First-principles data

[r2SCAN meta-GGA] Nb1 Ni5 Pt6 (Cmmm, No. 65): plasma frequency = 4.22 eV, root-mean-square Fermi velocity = 3.41 ×10⁵ m/s, ρ·λ = 11.2 ×10⁻¹⁶ Ω m², smallest intraband plasma frequency = 3.94 eV, Drude plasma energy (maximum over directions) = 4.37 eV, best-axis ρλ = 10.3 ×10⁻¹⁶ Ω m²
[r2SCAN meta-GGA] Cu1 Ir1 Rh1 (P63mc, No. 186): plasma frequency = 6.07 eV, root-mean-square Fermi velocity = 4.85 ×10⁵ m/s, ρ·λ = 7.03 ×10⁻¹⁶ Ω m², smallest intraband plasma frequency = 5.20 eV, Drude plasma energy (maximum over directions) = 6.46 eV, best-axis ρλ = 6.42 ×10⁻¹⁶ Ω m²
[r2SCAN meta-GGA] Pd6AuSb2 (C2/m): plasma frequency = 4.83 eV, root-mean-square Fermi velocity = 5.91 ×10⁵ m/s, ρ·λ = 13.3 ×10⁻¹⁶ Ω m², smallest intraband plasma frequency = 3.66 eV, Drude plasma energy (maximum over directions) = 5.67 eV, best-axis ρλ = 9.92 ×10⁻¹⁶ Ω m²
[r2SCAN meta-GGA] Pt1 Sc2 Y1 (Cmcm, No. 63): plasma frequency = 1.96 eV, root-mean-square Fermi velocity = 1.61 ×10⁵ m/s, ρ·λ = 22.5 ×10⁻¹⁶ Ω m², smallest intraband plasma frequency = 1.81 eV, Drude plasma energy (maximum over directions) = 2.19 eV, best-axis ρλ = 18.0 ×10⁻¹⁶ Ω m²